First-principles data

1. HfZr5N6 (#193): DFT (r2SCAN) magnetic moment per formula unit 0.00 μB
2. Li2Ti2CrO7 (#11): PBE+U (remark: another spin order may be lower) total magnetic moment per formula unit 2.00 μ_B
3. La2Ni3Zn (#69): DFT (r2SCAN) (remark: the magnetic order is undecided) net magnetic moment 0.00 μB per formula unit
4. chalcopyrite NaPN2 (#122): DFT (r2SCAN) total magnetic moment 0.00 μB/formula unit
5. VPF (#65): DFT (PBEsol) (remark: not the ground state) total magnetic moment 1.10 μB per formula unit
6. Rb3Ag3As2 (#166): r²SCAN+rVV10 total magnetic moment 0.00 μB per formula unit
7. rutile-type TaO2: DFT (r2SCAN) magnetic moment 0.00 μB/formula unit
8. CuAg5 (#65): DFT (r2SCAN) magnetic moment 0.00 μB per formula unit